* Yb3Pd4Ge4 (Immm): DFT-r2SCAN energy above hull (E_hull) 7 meV per atom, atomisation energy per atom 4.30 eV atom⁻¹, DOS at E_F 1.06 per eV per atom, bare electronic specific heat coefficient γ 27.6 mJ/(mol K²), density 10.07 g cm⁻³, spin-orbit-corrected formation energy per atom -0.864 eV atom⁻¹
* MgSnPAs (I2_12_12_1): DFT-PBEsol lowest optical phonon frequency at Γ (imaginary shown as negative) 68.58 1/cm, average linear CTE at 300 K 3.264 ×10⁻⁶ K⁻¹, Gruneisen gamma at 300 K 0.375, isobaric heat capacity C_p at T = 300 K 91.24 J/(mol K), entropy S at T = 298.15 K 129.52 J/(mol K)
* Zr3Rh2PdAlIn2 (Amm2): PBEsol+DMFT linear specific heat coefficient γ 12.348 mJ/(mol K²)
* VFeGe (Ima2): DFT-r2SCAN energy above hull (E_hull) 56 meV per atom, atomisation energy per atom 4.61 eV atom⁻¹, DOS at E_F 0.62 per eV per atom, bare electronic specific heat coefficient γ 4.38 mJ/(mol K²), density 7.51 g cm⁻³
* Hf4GaC2As (P-6m2): DFT-r2SCAN energy above hull (E_hull) 47 meV per atom, atomisation energy per atom 6.76 eV atom⁻¹, DOS at E_F 0.38 per eV per atom, bare electronic specific heat coefficient γ 7.12 mJ/(mol K²), density 11.44 g cm⁻³, spin-orbit-corrected formation energy per atom -0.957 eV atom⁻¹
* Y2Cu7Ga3 (P2/m): DFT-r2SCAN energy above hull (E_hull) 0.0 meV per atom, atomisation energy per atom 4.04 eV atom⁻¹, DOS at E_F 0.38 per eV per atom, bare electronic specific heat coefficient γ 10.8 mJ/(mol K²), density 7.56 g cm⁻³
* Ba8PtO2 (C2/m): r2SCAN+rVV10 energy above hull (E_hull) 27 meV per atom, atomisation energy per atom 3.89 eV atom⁻¹, DOS at E_F 0.61 per eV per atom, bare electronic specific heat coefficient γ 15.8 mJ/(mol K²), density 4.08 g cm⁻³, spin-orbit-corrected formation energy per atom -1.186 eV atom⁻¹
* Ba3NiO4 (R-3): r2SCAN+U entropy of lattice vibrations at 50 K 30.4 J/(mol K), entropy of lattice vibrations at 100 K 89.6 J/(mol K), entropy of lattice vibrations at 200 K 186.4 J/(mol K), entropy of lattice vibrations at 298 K 254.4 J/(mol K), entropy of lattice vibrations at 600 K 384.8 J/(mol K), entropy of lattice vibrations at 1000 K 484.8 J/(mol K)